Calculated properties

beta-SrCN2 [R-3m], Na on Sr's site | r²SCAN with HSE06 band edges (remark: further charges may be stable) | (0/−) thermodynamic transition level above the valence band edge: 1.11 eV | (0/−) thermodynamic transition level below the conduction band edge: 3.27 eV
BaHf2O5 [C2/m], interstitial H | HSE06 | (+/−) thermodynamic transition level above the valence band edge: 3.89 eV | (+/−) thermodynamic transition level below the conduction band edge: 1.22 eV
corundum-type In2O3, Zr(In) defect | r²SCAN with HSE06 band edges (remark: Its formation energy is below zero at every Fermi level, so either the crystal takes up this defect in bulk, or a competing phase that would limit it isn't listed) | (+/0) thermodynamic transition level above the valence band edge: 2.72 eV | (+/0) thermodynamic transition level below the conduction band edge: 0.02 eV
Cs2RbGe2Br7 [C2/m], Ge vacancy | r²SCAN+rVV10 with HSE06 band edges (remark: further charges may be stable) | (−/2−) thermodynamic transition level above the valence band edge: 0.38 eV | (−/2−) thermodynamic transition level below the conduction band edge: 1.39 eV
MgO6PdPt2 [Cmmm], Li(Mg) defect | HSE06 | (0/−) thermodynamic transition level above the valence band edge: 0.12 eV | (0/−) thermodynamic transition level below the conduction band edge: 2.05 eV
Be3F9RbZn [P-6c2], Tb(Zn) defect | HSE06 (remark: 4f levels left out) | (+/−) thermodynamic transition level above the valence band edge: 7.60 eV | (+/−) thermodynamic transition level below the conduction band edge: 1.21 eV
Ge2SeS [P21/m], interstitial H | DD-RSH-CAM | (+/−) thermodynamic transition level above the valence band edge: 0.82 eV | (+/−) thermodynamic transition level below the conduction band edge: 0.68 eV
AgP2S6Sc [P-31c], H(i) defect | HSE06 | (+/−) thermodynamic transition level above the valence band edge: 1.65 eV | (+/−) thermodynamic transition level below the conduction band edge: 1.31 eV
brownmillerite GaO5ScSr2, Eu(Sr) defect | HSE06 | (+/0) thermodynamic transition level above the valence band edge: 2.60 eV | (+/0) thermodynamic transition level below the conduction band edge: 1.90 eV
AgAlP2S6 [Fdd2], F(S) defect, site 16b, x/a = 0.03, y/b = 0.27, z/c = 0.66 | HSE06 | (+/−) thermodynamic transition level above the valence band edge: 1.42 eV | (+/−) thermodynamic transition level below the conduction band edge: 1.74 eV
FeOCl-type INTi, Te(I) defect | HSE06 (remark: further charges may be stable) | (3+/2+) thermodynamic transition level above the valence band edge: 0.08 eV | (3+/2+) thermodynamic transition level below the conduction band edge: 0.47 eV | (2+/+) thermodynamic transition level above the valence band edge: 0.18 eV | (2+/+) thermodynamic transition level below the conduction band edge: 0.36 eV | (+/−) thermodynamic transition level above the valence band edge: 0.47 eV | (+/−) thermodynamic transition level below the conduction band edge: 0.07 eV
Na2O7Sb4 [C2/c], Te(Sb) defect, Wyckoff position 8f (0.21, 0.43, 0.28) | DD-RSH-CAM | (+/−) thermodynamic transition level above the valence band edge: 3.74 eV | (+/−) thermodynamic transition level below the conduction band edge: 1.46 eV | (−/3−) thermodynamic transition level above the valence band edge: 3.79 eV | (−/3−) thermodynamic transition level below the conduction band edge: 1.41 eV
Bi2SSe2 [Pnma], V(S) defect | DD-RSH-CAM (remark: further charges may be stable) | (2+/2−) thermodynamic transition level above the valence band edge: 1.24 eV | (2+/2−) thermodynamic transition level below the conduction band edge: 0.23 eV
amorphous SiO2, H on O's site, mean over sites | HSE06 (remark: this method failed its lab check; a learned potential made the glass; HSE06 spreads holes too much in silica) | (+/0) thermodynamic transition level above the valence band edge: 4.61 eV | (+/0) thermodynamic transition level below the conduction band edge: 2.88 eV | (0/−) thermodynamic transition level above the valence band edge: 5.35 eV | (0/−) thermodynamic transition level below the conduction band edge: 2.15 eV | (+/−) thermodynamic transition level above the valence band edge: 4.98 eV | (+/−) thermodynamic transition level below the conduction band edge: 2.52 eV
HfO4Zr [Pc], La(Hf)–Si(Hf) complex, ordered mixed crystal | PBE0 (remark: the host may rearrange around La_Hf–Si_Hf(+1); the host may rearrange around La_Hf–Si_Hf(+2)) | (2+/+) thermodynamic transition level above the valence band edge: 0.82 eV
InAl3Sb4 [P-43m], Sb vacancy | HSE06 (remark: further charges may be stable) | (3+/+) thermodynamic transition level above the valence band edge: 0.05 eV | (3+/+) thermodynamic transition level below the conduction band edge: 1.45 eV | (+/−) thermodynamic transition level above the valence band edge: 0.76 eV | (+/−) thermodynamic transition level below the conduction band edge: 0.75 eV | (−/3−) thermodynamic transition level above the valence band edge: 1.48 eV | (−/3−) thermodynamic transition level below the conduction band edge: 0.02 eV
HfO2 [Pca21], Mg on Hf's site next to Sr on Hf's site | PBE0 (remark: the host may rearrange around Mg_Hf–Sr_Hf(0); the host may rearrange around Mg_Hf–Sr_Hf(-2)) | (0/2−) thermodynamic transition level above the valence band edge: 1.84 eV
Cs2SO4 [Pnma], interstitial Li | r²SCAN with HSE06 band edges (remark: further charges may be stable) | (+/0) thermodynamic transition level above the valence band edge: 4.93 eV | (+/0) thermodynamic transition level below the conduction band edge: 2.09 eV
polar orthorhombic O2Zr, F(i) defect | HSE06 (remark: further charges may be stable) | (2+/+) thermodynamic transition level above the valence band edge: 0.84 eV | (2+/+) thermodynamic transition level below the conduction band edge: 4.66 eV | (+/−) thermodynamic transition level above the valence band edge: 1.73 eV | (+/−) thermodynamic transition level below the conduction band edge: 3.78 eV
CsCuS4 [P212121], interstitial H | DD-RSH-CAM | (+/0) thermodynamic transition level above the valence band edge: 1.09 eV | (+/0) thermodynamic transition level below the conduction band edge: 2.57 eV | (0/−) thermodynamic transition level above the valence band edge: 1.72 eV | (0/−) thermodynamic transition level below the conduction band edge: 1.93 eV
GaS [R-3m], H(i) defect | HSE06 | (+/−) thermodynamic transition level above the valence band edge: 1.25 eV | (+/−) thermodynamic transition level below the conduction band edge: 1.16 eV
CuO6Y3 [P-1], Cu(i) defect | HSE06 (remark: further charges may be stable) | (3+/2+) thermodynamic transition level above the valence band edge: 0.06 eV | (3+/2+) thermodynamic transition level below the conduction band edge: 2.20 eV
amorphous scandium-oxygen (40 at.% Sc and 60 at.% O), H(i) defect, averaged over sites | r2SCAN (remark: the same calculation in HSE06 failed its lab check; a learned potential made the glass) | (+/0) thermodynamic transition level above the valence band edge: 4.07 eV | (0/−) thermodynamic transition level above the valence band edge: 1.72 eV | (+/−) thermodynamic transition level above the valence band edge: 2.90 eV
CaFNSr [R3m], Li(Sr) defect | HSE06 (remark: further charges may be stable) | (0/−) thermodynamic transition level above the valence band edge: 0.60 eV | (0/−) thermodynamic transition level below the conduction band edge: 2.25 eV
GaAl2Sb3 [Cc], interstitial Sb | HSE06 | (+/0) thermodynamic transition level above the valence band edge: 0.34 eV | (+/0) thermodynamic transition level below the conduction band edge: 1.25 eV | (0/−) thermodynamic transition level above the valence band edge: 0.69 eV | (0/−) thermodynamic transition level below the conduction band edge: 0.89 eV
GeN4SiZn2 [I-4], V(Ge) defect | r²SCAN with HSE06 band edges (remark: further charges may be stable) | (4+/3+) thermodynamic transition level above the valence band edge: 0.69 eV | (4+/3+) thermodynamic transition level below the conduction band edge: 3.32 eV | (3+/2+) thermodynamic transition level above the valence band edge: 1.00 eV | (3+/2+) thermodynamic transition level below the conduction band edge: 3.01 eV
sinoite (N2OSi2), Cr(i) defect | HSE06 (remark: further charges may be stable) | (2+/+) thermodynamic transition level above the valence band edge: 2.11 eV | (2+/+) thermodynamic transition level below the conduction band edge: 4.47 eV | (+/−) thermodynamic transition level above the valence band edge: 5.17 eV | (+/−) thermodynamic transition level below the conduction band edge: 1.42 eV | (−/2−) thermodynamic transition level above the valence band edge: 6.22 eV | (−/2−) thermodynamic transition level below the conduction band edge: 0.36 eV
As2Se3 [Pnma], As vacancy, site 4c at 0.05 0.25 0.17 | HSE06 (remark: The perfect crystal gains by a distortion that a defect or a carrier set off in another calculation, so it is probably unstable at 0 K, and these numbers are for the undistorted form) | (+/3−) thermodynamic transition level above the valence band edge: 0.76 eV | (+/3−) thermodynamic transition level below the conduction band edge: 0.52 eV
HfO4Si [I4_1/amd], N(O)–V(O) complex | r2SCAN | (3+/2+) thermodynamic transition level above the valence band edge: -0.10 eV | (2+/+) thermodynamic transition level above the valence band edge: 1.14 eV | (+/−) thermodynamic transition level above the valence band edge: 2.87 eV | (−/3−) thermodynamic transition level above the valence band edge: 5.87 eV
MgO, H(i)–H(i) complex | r2SCAN | (2+/0) thermodynamic transition level above the valence band edge: 2.61 eV | (0/2−) thermodynamic transition level above the valence band edge: 5.29 eV
Mg3O6W [R-3], N(O) defect, Wyckoff position 18f (0.02, 0.19, 0.89) | HSE06 | (3+/2+) thermodynamic transition level above the valence band edge: 0.76 eV | (3+/2+) thermodynamic transition level below the conduction band edge: 4.05 eV | (2+/+) thermodynamic transition level above the valence band edge: 1.81 eV | (2+/+) thermodynamic transition level below the conduction band edge: 3.00 eV | (+/−) thermodynamic transition level above the valence band edge: 1.94 eV | (+/−) thermodynamic transition level below the conduction band edge: 2.87 eV
BiSiTe3 [R-3], As(Te) defect | HSE06 | (0/−) thermodynamic transition level above the valence band edge: 0.02 eV | (0/−) thermodynamic transition level below the conduction band edge: 1.22 eV